Simulation summary

r²SCAN run on amorphous InGaZnO4, Ge on Ga's site, mean over sites, Fermi level at the valence band's top, against Ge and α-Ga (remark: the same calculation in HSE06 failed its lab check; a learned potential made the glass) finished: formation energy of the +1 charge state = -0.93 eV
r²SCAN run on glassy In40O60, F at an interstitial site, site-averaged, EF at the VBM, chemical potential referenced to molecular F2 (remark: the same calculation in HSE06 failed its lab check; a learned potential made the glass) finished: formation energy of the 0 charge state = -1.18 eV, formation energy of the -1 charge state = -0.82 eV
r²SCAN run on glassy Ti33.33O66.67, native Ti interstitial, averaged over sites, EF = E_VBM, μ_Ti from ω-Ti (remark: the same calculation in HSE06 failed its lab check; a learned potential made the glass) finished: formation energy of the +4 charge state = -12.70 eV, formation energy of the +3 charge state = -10.23 eV, formation energy of the +2 charge state = -7.47 eV, formation energy of the +1 charge state = -4.74 eV
r²SCAN run on glassy Te33.33O66.67, Ge-for-Te substitution, mean over sites, Fermi level at the valence band's top, against Ge and trigonal Te (remark: the same calculation in HSE06 failed its lab check; a learned potential made the glass) finished: formation energy of the +1 charge state = -1.83 eV, formation energy of the 0 charge state = -1.55 eV, formation energy of the -1 charge state = 0.99 eV, formation energy of the -2 charge state = 2.26 eV
r²SCAN run on glassy La20Al20O60, Zr-for-Al substitution, mean of the sampled sites, εF = ε_VBM, elemental reference states ω-Zr and fcc Al (remark: the same calculation in HSE06 failed its lab check; a learned potential made the glass) finished: formation energy of the +1 charge state = -2.47 eV, formation energy of the 0 charge state = 1.12 eV, formation energy of the -1 charge state = 5.31 eV
r²SCAN run on glassy Ge33.33O66.67, K at an interstitial site, site-averaged, EF at the VBM, referenced to bcc K (remark: the same calculation in HSE06 failed its lab check; a learned potential made the glass) finished: formation energy of the +1 charge state = -5.83 eV
RPA+ on r²SCAN's orbitals run on CsF, Schottky pair, rock-salt finished: defect formation energy (components far apart, each fully charged) = 1.89 eV
r²SCAN run on glassy Zr18.18Al18.18O63.64, Sc-for-Al substitution, averaged over sites, EF = E_VBM, μ_Sc from hcp Sc and μ_Al from fcc Al (remark: the same calculation in HSE06 failed its lab check; a learned potential made the glass) finished: formation energy of the +1 charge state = -0.90 eV, formation energy of the 0 charge state = -0.78 eV, formation energy of the -1 charge state = 3.06 eV
HSE run on rock-salt LiH, Schottky disorder (per vacancy pair) finished: defect formation energy (components far apart, each fully charged) = 1.90 eV
r²SCAN run on amorphous HfAl2O5, W on Hf's site, mean over sites, Fermi level at the valence band's top, against bcc W and hcp Hf (remark: the same calculation in HSE06 failed its lab check; a learned potential made the glass) finished: formation energy of the +2 charge state = 1.70 eV, formation energy of the +1 charge state = 3.62 eV, formation energy of the 0 charge state = 6.40 eV, formation energy of the -1 charge state = 10.23 eV
r²SCAN run on glassy Zr16.67Si16.67O66.67, W-for-Zr substitution, site average, Fermi energy at the valence band edge, referenced to body-centred cubic W and hexagonal ω-Zr (remark: the same calculation in HSE06 failed its lab check; a learned potential made the glass) finished: formation energy of the +2 charge state = 1.14 eV, formation energy of the +1 charge state = 3.22 eV, formation energy of the 0 charge state = 6.22 eV, formation energy of the -1 charge state = 9.99 eV
r²SCAN run on glassy La18.18Hf18.18O63.64, Mo-for-Hf substitution, average over sites, Fermi level at the valence band maximum, μ_Mo from bcc Mo and μ_Hf from hcp Hf (remark: the same calculation in HSE06 failed its lab check; a learned potential made the glass) finished: formation energy of the +2 charge state = 1.30 eV, formation energy of the +1 charge state = 3.07 eV, formation energy of the 0 charge state = 5.48 eV, formation energy of the -1 charge state = 8.44 eV
r²SCAN run on glassy Hf33.33O66.67, Co at an interstitial site, averaged over sites, Fermi level at top of valence band, cobalt in equilibrium with its fcc metal (remark: the same calculation in HSE06 failed its lab check; a learned potential made the glass) finished: formation energy of the +4 charge state = -3.80 eV, formation energy of the +3 charge state = -3.80 eV, formation energy of the +2 charge state = -3.05 eV, formation energy of the +1 charge state = -0.68 eV, formation energy of the 0 charge state = 2.86 eV
r²SCAN run on glassy La18.18Si18.18O63.64, Hf-for-La substitution, site-averaged, EF at VBM, referenced to hcp Hf and dhcp La (remark: the same calculation in HSE06 failed its lab check; a learned potential made the glass) finished: formation energy of the +1 charge state = -1.57 eV, formation energy of the 0 charge state = 2.42 eV, formation energy of the -1 charge state = 5.97 eV
r²SCAN run on glassy Ga40O60, Li at an interstitial site, site-averaged, EF at the VBM, referenced to bcc Li (remark: the same calculation in HSE06 failed its lab check; a learned potential made the glass) finished: formation energy of the +1 charge state = -3.89 eV
r²SCAN run on orthorhombic YF3, neutral F-site vacancy (on the site with bonds of Y 2.29, Y 2.30, Y 2.50 Å), net charge 0, unpaired electrons: 1 (remark: not checked against measurements) finished: formation energy with respect to 1/2 F2 in the gas phase = 6.91 eV